Calculations on orthorhombic MnBiO3 with r²SCAN+rVV10 yield a ratio of the two largest principal plasma energies (smaller/larger) of 0.95, a solar absorptance of a flat surface of 74 %, a visible light transmittance of a film 10 nm thick of 80 %, a negative of the ratio of the real to the imaginary part of the permittivity at 633 nm of 0.00, a reflectance R at λ = 633 nm of 16 % and a reflectance difference between polarizations at 633 nm of 4 points.

With r²SCAN + SOC, we obtain for electrons in the conduction band of AlAuTe [C2/m, No. 12] (remark: The undoped crystal's own electrons and holes change the coefficient by 10 μV/K or more up to 10²¹ per cm³ at 300 K, up to 10²¹ at 600 K and up to 10²¹ at 900 K, and the second set's often at heavier doping and lower temperature too. Those values hang on the overlap, and on giving electrons and holes the same relaxation time. r2SCAN can close a real gap. HSE06 gives these bands no gap) a maximum power factor per unit relaxation time (PF/τ) at 300 K of 5.4 ×10¹⁰ W/(m K² s), a maximum power factor per unit relaxation time (PF/τ) at 600 K of 20 ×10¹⁰ W/(m K² s) and a maximum power factor per unit relaxation time (PF/τ) at 900 K of 36 ×10¹⁰ W/(m K² s).

With PBE0, we obtain for Hf3Ge3N8 [R-3m, No. 166] (+1.5% (11-20) biaxial strain) a calculated min. direct gap of 3.302 eV.

With DFT (PBEsol), we obtain for Sn2PdNb2 [C2/m, No. 12] a magnetization M of 0.00 μB per atom.

Calculations on ReAgKCl6 [P-31c, No. 163] with r²SCAN+rVV10 yield a modulus of the Re atomic spin moment with SO coupling of 1.77 Bohr magnetons.

With DFT (PBEsol), we obtain for Mo4Sc3 [I4/mmm, No. 139] a calculated Eg of 0.00 eV.

Calculations on AgLa3O [Pnma, No. 62] with r²SCAN+rVV10 yield a nearest-neighbour La–O distance of 2.57 Å and a nearest-neighbour La–Ag distance of 3.08 Å.

Calculations on a film of K2O (111) (Fm-3m) on Li2Te (111) (Fm-3m), coincidence cell 2 with r²SCAN+rVV10 with HSE06 band edges yield a valence band offset of K2O with respect to Li2Te of 0.467 eV and a conduction band offset of K2O with respect to Li2Te of 0.763 eV.

Calculations on a-Si32Se68 (at.%) with r²SCAN with HSE06's shift (remark: a learned potential made the glass) yield a refractive index (1550 nm) of 2.076.

Calculations on Al6ZnAg5 [C2/m, No. 12] with r2SCAN meta-GGA yield an elastic constant C11 of 134 GPa, an elastic constant C12 of 92.5 GPa, an elastic constant C13 of 64.9 GPa, an elastic constant C22 of 124 GPa, an elastic constant C23 of 62.9 GPa and an elastic constant C33 of 200 GPa.

With r2SCAN meta-GGA, we obtain for Ir4Co3Fe2 [C2/m, No. 12] a N(EF) with SOC of 0.81 per eV per atom and a cohesive energy including spin-orbit coupling of 5.43 eV/atom.

With r²SCAN+rVV10 shifted to the HSE06 gap, we obtain for CsBBr3 [Pnnm, No. 58] a refractive index for 589 nm light polarised parallel to the a-axis of 1.81, a refractive index along the b axis at 589 nm of 1.85 and a real part of the refractive index for E ∥ c at 589 nm of 1.88.

Calculations on KNb3O8 [Cmcm] with HSE06 hybrid DFT yield a calculated smallest valence-to-conduction band separation at the same k-point of 4.26 eV and a calculated Eg (with SOC) of 4.13 eV. Measurements on it find an optical gap of 3.06 eV (solid-state synthesis, photocatalyst powder).

Calculations on BiPd6Ba2P [Pmmn, No. 59] with r2SCAN meta-GGA yield an enthalpy of formation of -0.68 eV/atom.

Calculations on Sn3FeSr [I4mm, No. 107] with r2SCAN meta-GGA yield a nearest-neighbour Fe–Sn distance of 2.52 Å and a nearest-neighbour Sr–Sn distance of 3.49 Å.

Calculations on the (001) CsNaMoO4·2H2O surface [P212121, No. 19] (outermost layer O, subsurface O and H) with r2SCAN meta-GGA yield an offset of occupied surface levels above the VB edge of 0.46 eV and a mean in-plane tensile surface stress of 0.2 N/m.

Calculations on ZrHf4N6 [Cmcm, No. 63] with r2SCAN meta-GGA yield a principal component of the electric field gradient at the zirconium site of 17.1 ×10²¹ V/m², a zirconium electric field gradient (EFG) asymmetry parameter of 0.78, a magnitude of CQ(Zr) of 72.7 MHz and a position of the highest-frequency peak in the zirconium NQR spectrum of 19.9 MHz.

With r2SCAN meta-GGA, we obtain for Y2O2Se [P-3m1, No. 164] a conduction-band effective mass parallel to the ab plane of 0.61 m_0 and an electron effective mass along c of 0.82 m_0.

With r²SCAN and r²SCAN+rVV10, we obtain for BiYSe3 [R3m, No. 160] a static relative permittivity of 27.4.

With r2SCAN meta-GGA, we obtain for Ir5Ba2B4 [Fmmm, No. 69] a 5d-projected local density of states at the Fermi level per eV per barium atom of 0.20, a 5d-projected local density of states at the Fermi level per eV per iridium atom of 0.35 and a 2p-projected local density of states at the Fermi level per eV per boron atom of 0.33.

With r2SCAN meta-GGA, we obtain for PbTiO3 [P21/c] an energy above hull (E_hull) of 123 meV atom⁻¹, a cohesive energy per atom of 5.63 eV/atom, a ρ of 6.37 g cm⁻³ and an E_form (SOC) of -2.360 eV/atom. Experimentally, PbTiO3 (P4mm) has a density of 7.9 g/cm³ (single crystal). Experimentally, PbTiO3 (distorted CaTiO3 type, P4mm) has a formation enthalpy of -286.5 kcal/mol (298 K).

With r²SCAN+U, we obtain for Fe3(P2O7)2 [P21/c] an average partial charge on iron by Bader partitioning of 1.88 e, an average partial charge on phosphorus by Bader partitioning of 3.89 e and an average partial charge on oxygen by Bader partitioning of -1.51 e.

Calculations on Ga4Rh2RuCa [R-3m, No. 166] with r2SCAN meta-GGA yield a magnitude of CQ(Ru) of 29.3 MHz, a position of the highest-frequency peak in the ruthenium NQR spectrum of 8.80 MHz, a principal component of the electric field gradient at the rhodium site of -1.81 ×10²¹ V/m² and a rhodium electric field gradient (EFG) asymmetry parameter of 0.00.

Calculations on penroseite (NiSe2) with vdW-DF-cx yield a sound velocity, longitudinal of 4.91 km/s, a transverse sound velocity of 2.58 km/s and a T_Debye of 336 K. Measurements on it find a Debye temperature of 297 K (calorimetric, near 0 K, from T^3 law).

With r2SCAN meta-GGA, we obtain for Hf2Mn [Fd-3m] a maximum spin moment within an atomic sphere of 3.04 Bohr magnetons and an energy of the lowest competing magnetic order relative to the lowest altermagnetic order of -40 meV per magnetic atom.

With r2SCAN meta-GGA, we obtain for GaAu6Ba [R-3m, No. 166] a principal component of the electric field gradient at the barium site of -6.41 ×10²¹ V/m², a barium electric field gradient (EFG) asymmetry parameter of 0.00, a magnitude of CQ(Ba) of 36.6 MHz, a position of the highest-frequency peak in the barium NQR spectrum of 18.3 MHz, a principal component of the electric field gradient at the gallium site of 15.1 ×10²¹ V/m² and a gallium electric field gradient (EFG) asymmetry parameter of 0.00.

Calculations on VTaBaO6 [P3, No. 143] with r2SCAN meta-GGA yield an energy above hull (E_hull) of 78 meV atom⁻¹, a cohesive energy per atom of 6.53 eV/atom, a ρ of 5.80 g cm⁻³ and an E_form (SOC) of -3.002 eV/atom.

Calculations on Rh2IrW [Cmcm, No. 63] with HSE06 hybrid DFT yield an enthalpy of formation of -0.38 eV/atom.

With r²SCAN+rVV10, we obtain for In2RbCsBr8 [I-4, No. 82] an energy above hull (E_hull) of 37 meV atom⁻¹, a cohesive energy per atom of 2.92 eV/atom and a ρ of 3.93 g cm⁻³.

With r2SCAN meta-GGA, we obtain for the (131) tri-alpha-PbO2-type Ta2ZnO6 surface (outermost layer 2 O, subsurface O and 2 O, from the bulk band edges) an E_vac − E_VBM of 7.68 eV.

Calculations on PbHfO3 [R3c] (temperature: 300) with Boltzmann equation in r²SCAN yield a mean fractional phonon linewidth at T = 300 K from r²SCAN Boltzmann transport calculations of 8.57 %.

Calculations on Si7C [Pmm2, No. 25] (-0.8% [100] uniaxial strain) with LAK yield a cell volume per atom of 17.4 A^3/atom.